First-principles data

BaFeO₄Sr (#63); r²SCAN+U; absolute value of the nuclear quadrupole coupling constant of strontium: 6.05 MHz; position of the highest-frequency peak in the strontium NQR spectrum: 0.930 MHz; principal component of the electric field gradient at the iron site: -3.36 ×10²¹ V/m²; EFG asymmetry parameter η at the Fe site: 0.01
InTe (Fm-3m); BLYP (remark: without LO-TO splitting); maximum zone-center phonon frequency (no LO-TO splitting): 52 cm⁻¹
NiO₄Pr₂ (#64); r²SCAN+U; principal component of the electric field gradient at the nickel site: 10.3 ×10²¹ V/m²; EFG asymmetry parameter η at the Ni site: 0.02; absolute value of the nuclear quadrupole coupling constant of nickel: 40.3 MHz; position of the highest-frequency peak in the nickel NQR spectrum: 20.1 MHz
tetragonal BiOI (P4/nmm), electrons; HSE06+SOC; S (300 K, doping 1e+18 cm⁻³): -448 μV K⁻¹; S (300 K, doping 1e+19 cm⁻³): -250 μV K⁻¹; S (300 K, doping 1e+20 cm⁻³): -71 μV K⁻¹